Calculated properties

Q: What does r2SCAN and r2SCAN+rVV10 give for As1 Bi2 S2 in C2/m?
A: The highest polar longitudinal frequency is 302 cm-1.

Q: What does r2SCAN+U and HSE06 give for orthorhombic TmMnO<sub>3</sub>?
A: The highest polar longitudinal frequency is 714 cm-1.

Task: estimate the r²SCAN result for Ge1 O5 Y2 in P2<sub>1</sub>/c.
Answer: highest polar longitudinal frequency 851 cm-1

Task: estimate the r2SCAN and r2SCAN+rVV10 result for Al1 In1 Se4 Zn1 in I-4.
Answer: highest polar longitudinal frequency 385 cm-1

Task: estimate the r2SCAN+U and HSE06 result for SrLaMnSbO6 in Pc.
Answer: highest polar longitudinal frequency 678 cm-1

Q: What does r²SCAN give for B1 S3 Tl1 in P2<sub>1</sub>/c?
A: The highest polar longitudinal frequency is 749 cm-1.

Q: What does r2SCAN+U and HSE06 give for CaNi3(CO3)4 in R32?
A: The highest polar longitudinal frequency is 1614 cm-1.

Task: estimate the r2SCAN+U and HSE06 result for ZnCoCr4O8 in F-43m.
Answer: highest polar longitudinal frequency 716 cm-1

Task: estimate the r²SCAN result for Sr2Bi2O5 in P21/c.
Answer: highest polar longitudinal frequency 640 cm-1

Q: What does r2SCAN and r2SCAN+rVV10 give for Hg1 Mg2 Te3 in Cc?
A: The highest polar longitudinal frequency is 280 cm-1.

Q: What does r2SCAN and HSE06 give for Ca5 O13 V3 in P6<sub>3</sub>/m?
A: The highest polar longitudinal frequency is 938 cm-1.

Task: estimate the r2SCAN and r2SCAN+rVV10 result for ordered Ba<sub>1.5</sub>Sr<sub>1.5</sub>BiN in P6<sub>3</sub>/mmc.
Answer: highest polar longitudinal frequency 364 cm-1

Q: What does r2SCAN+U and HSE06 give for Fe1 Mg14 O16 V1 in Pmmm?
A: The highest polar longitudinal frequency is 710 cm-1.

Task: estimate the r2SCAN+U+rVV10 and HSE06 result for F12 Fe1 Ta2 in P-1.
Answer: highest polar longitudinal frequency 741 cm-1

Task: estimate the r2SCAN and HSE06 result for Cr1 Ge1 N1 O1 in Pmc2<sub>1</sub>.
Answer: highest polar longitudinal frequency 918 cm-1

Task: estimate the r²SCAN result for K2Li14Zr3O14 in Immm.
Answer: highest polar longitudinal frequency 760 cm-1